DFT results

* monoclinic CoFeSb$_4$ (#10): r²SCAN density of states at the Fermi energy 0.20 per eV per atom
* ε-diiron nitride (#162): r²SCAN density of states at the Fermi energy 0.47 per eV per atom
* MnTa2Se2S4 (Cc): r2SCAN+rVV10 density of states at the Fermi energy 0.52 per eV per atom
* Mg2PtCu (Fm-3m): r²SCAN density of states at the Fermi energy 0.30 per eV per atom
* tetragonal PtRu$_2$Zr$_3$ (#123): r²SCAN density of states at the Fermi energy 0.64 per eV per atom
* rhombohedral S$_3$Sb$_4$ (#166): r2SCAN+rVV10 density of states at the Fermi energy 0.086 per eV per atom
* Y3Ag2Ga (P-3m1): r²SCAN density of states at the Fermi energy 0.69 per eV per atom
* monoclinic Ba$_6$Br$_5$Ga (#12): r2SCAN+rVV10 density of states at the Fermi energy 0.40 per eV per atom
* tetragonal CuLa$_2$Pt$_3$Sn$_4$ (#115): r²SCAN density of states at the Fermi energy 0.41 per eV per atom
* monoclinic Co$_3$Ir$_3$Ni$_2$ (#12): r²SCAN density of states at the Fermi energy 1.13 per eV per atom
* orthorhombic C$_2$LaMn$_2$ (#70): r²SCAN density of states at the Fermi energy 0.52 per eV per atom
* orthorhombic NiSbS (nickel antimony sulfide) (#31): r²SCAN density of states at the Fermi energy 0.44 per eV per atom